DFT results

Formula, Symmetry, Method, Eg (r2SCAN+SOC) [eV]
rhombohedral AlRhF6, R-3, r2SCAN+SOC, 2.46
TlPbSbCl6, P-31c, r2SCAN+SOC, 2.53
RbZnIBr2, P21/m, r2SCAN+SOC, 3.89